- Mg₃CdS₄ (Pmn2₁): HSE calculated min. direct gap 3.85 eV, calculated band gap including spin-orbit coupling 3.84 eV, density ρ 2.78 g/cm^3, energy above the convex hull of competing phases 10 meV per atom
- RbCdPuS₃ (P2₁/m): HSE calculated min. direct gap 2.07 eV
- Li₄US₄ (C2/m): r²SCAN calculated min. direct gap 0.69 eV, calculated band gap including spin-orbit coupling 0.44 eV
- RbCeTe₄ (P4/nbm): HSE calculated min. direct gap 1.21 eV
- AgAsSe2 (R-3m), on the r2SCAN structure: DD-RSH-CAM with spin-orbit coupling calculated min. direct gap 1.07 eV [observed: AgAsSe2 (rocksalt (B1), Fm-3m): band gap = 0.9 eV]
- ZrNb₃O₆ (R-3): r²SCAN calculated min. direct gap 1.47 eV
- Ba2CeWO6 (P-1): HSE calculated min. direct gap 1.12 eV
- Rb3Ac2PuSe6 (C2/m): r2SCAN+rVV10 calculated min. direct gap 1.00 eV, calculated band gap including spin-orbit coupling 0.85 eV